DFT results

Ru2AgCu3 (space group Amm2) by r2SCAN → average DOS within approximately ±0.2 eV of the Fermi level 1.066 states/eV per atom, Hill shear modulus 40.96 GPa, aggregate Young's modulus Y (VRH) 114.5 GPa, Poisson's ratio from the Hill-averaged bulk and shear moduli 0.398, aggregate compressional wave velocity V_P 4.831 km/s, transverse acoustic velocity v_T in polycrystalline form 1.989 km/s
zinc-blende AlN, Co substitutional on Al, with 12.5% cobalt by LDA → calculated maximum bandgap in the neighbourhood of the Fermi energy 1.222 eV, calculated electronic gap between occupied and empty levels 0.000 eV; vs experimental value: undoped AlN (zinc blende, F-43m): band gap 5.34 eV (indirect)
magnesium copper silicide (Mg2CuSi) (space group Amm2) by r2SCAN → formation energy per atom -0.1 eV/atom
MnSrTeO6 (space group P312) by r2SCAN+U shifted to the HSE06 gap → ordinary refractive index at 589 nm 2.08, n (E ∥ c, λ = 589 nm) 1.93
sodium cerium iodide (Na2CeI6) (space group R-3) by r2SCAN+rVV10 → formation energy per atom -1.4 eV/atom
lanthanum nickel copper carbide (La2NiCuC) (space group P4/mmm) by r2SCAN → formation energy per atom -0.2 eV/atom
CdPb3SSe3 (space group P4mm) by PBEsol → formation energy per atom -0.5 eV/atom
sodium copper scandium chloride (NaCuScCl5) (space group C2/c) by r2SCAN → average volume per atom 24 Å³/atom
non-crystalline Se-As-Ge (31 at.% As and 10 at.% Ge, balance Se) by r2SCAN (remark: a learned potential made the glass) → static dielectric constant 11.222
FeZr6Br12 (space group R-3), (02-21) surface by r2SCAN+rVV10 → surface formation energy 0.3 J/m^2
BaCaSn (space group P4/nmm) by r2SCAN → conduction-band effective mass parallel to the ab plane 0.16 mₑ, effective electron mass in the c direction 1.3 mₑ
Hf6P2As (space group P-62m) by r2SCAN → average volume per atom 18 Å³/atom
sodium hafnium sulfide (NaHfS2) (space group P6_3/mmc) by rev-vdW-DF2 (remark: the magnetic order is undecided) → largest atomic magnetic moment 0.05 μ_B, saturation magnetic polarisation J_s 0.02 T, FM stabilisation energy against the most favourable competing order 0.0 meV per magnetic atom
SnZn2SiAs4 (space group I-42m) by r2SCAN → strongest infrared line wavenumber 357 1/cm, intensity of the strongest IR band 499 km/mol, total IR intensity 1419 km/mol, highest infrared-active longitudinal optical mode frequency 413 1/cm
Cd3BeTe4 (space group I-42m) by r2SCAN+rVV10 shifted to the HSE06 gap → calculated excess of the optical onset over the energy gap 0.06 eV, photon energy at which the direct absorption coefficient reaches 10 μm⁻¹ 3.14 eV, α_dir(589 nm) 0.78 per μm, ideal solar cell efficiency for a 0.5 μm thick absorber with direct absorption only 19.3 %
intermetallic Nb2MoFe (space group P4/mmm) by r2SCAN + spin-orbit coupling → orbital moment μ_L of Nb for spins parallel to the c axis -0.008 μ_B, orbital moment μ_L of Fe for spins parallel to the c axis 0.055 μ_B, Fe orbital magnetic moment (spin quantization axis along a) 0.053 μ_B
iron aluminum germanide (Fe3Al3Ge4) (space group Im-3m), double counting: fixed, bands: pbesol, kelvin: 600 by PBEsol+DMFT at 600 K with a fixed double counting, paramagnetic → PM-state E_gap (DMFT) 0.0 eV, ratio of the DMFT effective mass to the band mass 1.60, linear specific-heat coefficient γ (DMFT, per f.u.) 14.4 mJ/(mol K²), maximum persistent local magnetic moment along one axis in the paramagnetic state (DMFT) 0.48 μ_B, maximum root-mean-square z component of the instantaneous local moment in DMFT 1.73 μ_B
CuAlTe2 (space group I-42d), -1.5% uniaxial strain along [001] by HSE06 → average volume per atom 28 Å³/atom
K2MgN4H8 (space group P2_1/c), conduction electrons by r2SCAN + spin-orbit coupling → peak τ-scaled power factor σS²/τ at 300 K 2.8 ×10¹⁰ W/(m K² s), peak τ-scaled power factor σS²/τ at 600 K 8.0 ×10¹⁰ W/(m K² s), peak τ-scaled power factor σS²/τ at 900 K 14 ×10¹⁰ W/(m K² s)
calcium platinum indium silicide (CaPt2InSi) (space group P4/nmm) by r2SCAN → density of states at the Fermi energy including spin-orbit interaction 0.50 per eV per atom
AgBSe2 (space group C2/c) by r2SCAN + spin-orbit coupling → Seebeck coefficient α (undoped, direction of maximum σ, T = 900 K) 206 μV K⁻¹, thermopower S at 900 K (undoped, direction of second-highest electrical conductivity) 64 μV K⁻¹, thermopower S at 900 K (undoped, direction of third-highest electrical conductivity) -259 μV K⁻¹
calcium lead nitride (Ca6Pb2N) (space group Fm-3m) by r2SCAN → total spin moment (SOC included) 0.97 μB per formula unit
SnY4AsTe2 (space group P2/m) by r2SCAN+rVV10 → elastic constant C44 56.6 GPa, elastic constant C55 55.4 GPa, elastic constant C66 44.3 GPa, elastic constant C15 -19.2 GPa, elastic constant C25 19.8 GPa, elastic constant C35 0.8 GPa
Ni5O8 (space group R-3m), at 300 K by r2SCAN+U → lattice component of thermal conductivity (κ_l) 30 W/m·K, lattice thermal conductivity κ_pure of isotopically pure material 31 W/m·K, lattice thermal conductivity at a grain size of 100 nm 16 W/m·K, thermal diffusivity α (lattice only) 11 mm²/s, constant-volume heat capacity 2.80 MJ/(m³ K), C_v-weighted anharmonic phonon linewidth as % of frequency 0.66
intermetallic ScCo4Pd (space group F-43m) by r2SCAN → elastic constant C11 243 GPa, elastic constant C12 129 GPa, elastic constant C44 77.6 GPa
amorphous Si82H18 at 2.229 g/cm³ by r2SCAN+rVV10 (remark: a learned potential made the glass; this method failed its lab check; its conductivities tend to be low) → 100 K thermal conductivity by the Allen-Feldman (AF) method 0.391 W/m·K, 150 K thermal conductivity by the Allen-Feldman (AF) method 0.508 W/m·K, 200 K thermal conductivity by the Allen-Feldman (AF) method 0.577 W/m·K, 250 K thermal conductivity by the Allen-Feldman (AF) method 0.620 W/m·K, 400 K thermal conductivity by the Allen-Feldman (AF) method 0.676 W/m·K, 500 K thermal conductivity by the Allen-Feldman (AF) method 0.692 W/m·K
lanthanum copper silicide (La3Cu2Si4) (space group C2/m) by r2SCAN → unscreened free-electron (Drude) plasma energy 2.80 eV, minimum unscreened ħω_p over polarizations 1.74 eV, lowest bulk plasmon energy 13.86 eV, total solar absorptance of an opaque surface 52 %, light transmittance τ_v of a 10 nm layer 31 %, bandwidth of hyperbolic dispersion 0.00 eV
intermetallic W2NiIr (space group Pmm2) by r2SCAN → shortest W–Ni bond length 2.66 Å, shortest W–Ir bond length 2.67 Å
Pm-3m HfRu(110) on F-43m CdTe(110) by r2SCAN+rVV10 → shortest nearest-neighbour distance across the interface 2.70 Å, interface dipole potential step ΔV 0.56 eV
BaLaAlO4 (space group P212121) by r2SCAN → energy above the hull (EAH) 0.0 meV/atom, crystal binding energy relative to isolated atoms 6.40 eV/atom, ρ 5.83 g/cm^3
gold(100)/cubic gallium nitride (110) interface, coincidence cell 2 by r2SCAN+rVV10 → shortest nearest-neighbour distance across the interface 2.16 Å, interface dipole potential step ΔV 0.347 eV
intermetallic Sc2NiRu (space group P4/mmm) by r2SCAN → elastic constant C11 250 GPa, elastic constant C12 81.8 GPa, elastic constant C13 73.5 GPa, elastic constant C33 237 GPa, elastic constant C44 52.4 GPa, elastic constant C66 57.3 GPa